Simulation summary

r²SCAN gives TaVGeC [P-6m2, No. 187] a resistivity times mean free path along worst axis of 19.9 ×10⁻¹⁶ Ω m².
r²SCAN gives RuIr₆Zn [P4/mmm, No. 123] a resistivity times mean free path along worst axis of 14.0 ×10⁻¹⁶ Ω m².